With r2SCAN's bands fitted to HSE06's (with spin-orbit coupling), we obtain for CdZn4Se5 [I-4] (temperature: 900, bands: hse06, carriers: electrons, doping: 19) a band gap used in the calculation (HSE06 with spin-orbit coupling) of 2.10 eV.
With r2SCAN's bands fitted to HSE06's (with spin-orbit coupling), we obtain for Zn2TeSe [No. 160] a band gap used in the calculation (HSE06 with spin-orbit coupling) of 1.18 eV.
Calculations on CuZn2GaTe4 [I-42m] with r2SCAN's bands fitted to HSE06's (with spin-orbit coupling) yield a band gap used in the calculation (HSE06 with spin-orbit coupling) of 1.45 eV.
With r2SCAN's bands fitted to HSE06's (with spin-orbit coupling), we obtain for LaGaSe2 [No. 166] (temperature: 300, bands: hse06, carriers: electrons, doping: 19) a band gap used in the calculation (HSE06 with spin-orbit coupling) of 1.54 eV.
Calculations on CuPt-ordered GaAlAs2 with r2SCAN's bands fitted to HSE06's (with spin-orbit coupling) yield a band gap used in the calculation (HSE06 with spin-orbit coupling) of 1.61 eV.
With r2SCAN's bands fitted to HSE06's (with spin-orbit coupling), we obtain for MgZrN2 [No. 141] a band gap used in the calculation (HSE06 with spin-orbit coupling) of 1.58 eV.
Calculations on Fe2ZnGa4Ge [Pnnm] (temperature: 600, bands: hse06, carriers: holes, doping: 19) with r2SCAN's bands fitted to HSE06's (with spin-orbit coupling) yield a band gap used in the calculation (HSE06 with spin-orbit coupling) of 0.73 eV.